Simulation summary

At the DFT-PBEsol level, AuSn (R-3m) shows a conventional cell volume (hexagonal axes, 6 atoms) of 134.0 Å³.